{"compound": "Cu3Ga", "space_group": "I4/mmm, no. 139", "method": "DFT (PBEsol)", "cell volume [Å³]": 96.08, "number of atoms in the cell": 8}
{"compound": "Ba2CdB6O12", "space_group": "R-3, no. 148", "method": "DFT (PBEsol)", "cell volume (hexagonal axes) [Å³]": 762.7, "number of formula units Z": 3}
{"compound": "PdPtNi2O4", "space_group": "C2/m, no. 12", "method": "DFT-LDA", "cell volume (Z = 2) [Å³]": 162.7}
{"compound": "Co3Ni7", "space_group": "C2/m", "method": "r2SCAN meta-GGA", "cell volume (Z = 2) [Å³]": 212.0, "volume per atom [Å³]": 10.60}
{"compound": "Sn3Ge", "space_group": "P-4m2", "method": "SOGGA", "cell volume [Å³]": 125.2, "number of formula units Z": 1, "volume per atom [Å³]": 31.29}
{"compound": "Li2Ti12O25", "space_group": "P1, no. 1", "method": "HSE06 hybrid DFT", "cell volume [Å³]": 964.9, "number of atoms in the cell": 78}
{"compound": "Cs2PbSn2Te4", "space_group": "C2/m", "method": "DFT (PBEsol)", "cell volume (18 atoms) [Å³]": 693.5}
{"compound": "CaRh2GaGe", "space_group": "I4mm", "method": "optB86b-vdW", "cell volume (Z = 2) [Å³]": 180.3, "volume per atom [Å³]": 18.03}
{"compound": "Ca2Zn4GeSi3", "space_group": "P-4m2, no. 115", "method": "r2SCAN meta-GGA", "cell volume [Å³]": 182.5, "number of atoms in the cell": 10}
{"compound": "molybdenum (Mo)", "method": "DFT (PBEsol)", "cell volume [Å³]": 30.68, "number of atoms in the cell": 2, "volume per atom [Å³]": 15.34}
{"compound": "Zr2CuHg", "space_group": "Fm-3m", "method": "r2SCAN meta-GGA", "cell volume (Z = 4) [Å³]": 314.4}
{"compound": "NaZn4TlSb4", "space_group": "I4, no. 79", "method": "r2SCAN meta-GGA", "cell volume [Å³]": 516.6, "number of formula units Z": 2}
{"compound": "ZnSnBi2", "space_group": "R3m", "method": "DFT (PBEsol)", "cell volume (hexagonal axes) [Å³]": 405.2, "number of formula units Z": 3}
{"compound": "ZrV17B36", "space_group": "P6/mmm", "method": "r2SCAN meta-GGA", "cell volume (54 atoms) [Å³]": 427.1, "volume per atom [Å³]": 7.910}
{"compound": "Ti2IrNiSi4", "space_group": "Pm, no. 6", "method": "DFT (PBEsol)", "cell volume [Å³]": 108.2, "number of formula units Z": 1, "volume per atom [Å³]": 13.53}
{"compound": "triiron tetraoxide (Fe3O4)", "space_group": "Imma, no. 74", "method": "PBE+U", "cell volume [Å³]": 310.0, "number of formula units Z": 4}